DFT results

Q: What does DFT-r2SCAN give for Ga₂LaNi₂Y [P3̄m1]?
A: The perceptual lightness L* is 77, the a* (CIELAB colour) is 6, the CIE b* is 4 and the CIELAB chroma C* is 7.

Task: estimate the DFT-HSE06 result for In5N2P2As [R3m] (+0.8% biaxial strain in the (0001) plane).
Answer: calculated energy band gap 0.00 eV

As measured, AsK3S11Ta2 (Cc) has an optical gap of 2.21 eV (powder, electronic absorption spectroscopy).
Q: What does DFT-HSE06 give for AsK₃S₁₁Ta₂ [Cc]?
A: The calculated energy band gap is 2.78 eV.

Task: estimate the PBEsol + SOC result for AuCaSn [Imm2].
Answer: phonon energy at 50% accumulation of the 77 K electrical resistivity 7.2 meV

Q: What does r2SCAN+rVV10 with HSE06 band edges give for Li replacing Sr in AsOSbSr₄ [I4mm] (4b site (0, 0.5, 0.16), under growth conditions most favorable to the defect) (remark: further charges may be stable)?
A: The formation energy (EF = Eg/2) is 0.46 eV.

Task: estimate the DFT (LDA) result for H₁₂N₃OPSi₆ [R3m] (remark: doubtful: it includes the strain energy of another functional's geometry).
Answer: ΔEf -0.37 eV atom⁻¹

Q: What does r2SCAN+rVV10 give for Ag₃AuBa₂Bi₄ [P4̄m2]?
A: The shortest Ag–Bi distance is 2.78 Å, the shortest Au–Bi distance is 2.90 Å and the shortest Ba–Ag distance is 3.70 Å.

Q: What does DFT-r2SCAN give for Ge₂Ni₄Si₂Zr₃ [Immm] (remark: metallic, and in good metals electrons carry most of the heat)?
A: The Pugh's ductility index (B/G) is 1.58, the longitudinal wave velocity is 6.58 km s⁻¹, the shear wave velocity is 3.85 km s⁻¹, the mean sound velocity vm is 4.27 km s⁻¹, the Debye temperature is 522 K and the glass limit of κ_lat is 1.3 W/(m K).

Task: estimate the r2SCAN + SOC result for NaCl-type SSn (remark: The undoped crystal's own electrons and holes change the coefficient by 10 μV/K or more up to 10¹⁹ per cm³ at 300 K, up to 10²⁰ at 600 K and up to 10²⁰ at 900 K, and the second set's often at heavier doping and lower temperature too. Those values, of which some even have their sign reversed, hang on the gap, and on giving electrons and holes the same relaxation time. r2SCAN usually makes a gap too narrow. HSE06 gives these bands a gap of 0.15 eV).
Answer: intrinsic Seebeck coefficient at 300 K -51 μV K⁻¹, intrinsic Seebeck coefficient at 600 K -32 μV K⁻¹ and intrinsic Seebeck coefficient at 900 K -18 μV K⁻¹

Q: What does TM give for LaMg₂Zn₂ [I4/mmm]?
A: The ΔEf is -0.19 eV atom⁻¹.

Experiment gives Br3La (P63/m) a refractive index of 2.05 (Ce-doped).
Q: What does DFT-HSE06 give for hexagonal Br₃La?
A: The optical permittivity ε_opt is 4.06, the refractive index is 2.01, the birefringence is 0.080, the electronic zero-frequency reflectivity R(0) is 0.113 and the electronic dipole polarizability is 14.9 Å³ per formula unit.

Q: What does r2SCAN+U shifted to the HSE06 gap give for alpha-FeMoO₄ [C2/m]?
A: The long-wavelength index of refraction is 2.35, the optical permittivity ε_opt is 5.51, the n(589 nm) is 2.81, the birefringence Δn at long wavelengths is 0.057, the birefringence at a wavelength of 589 nm is 0.403 and the photon energy at which the direct absorption coefficient reaches 1 μm⁻¹ is 2.08 eV.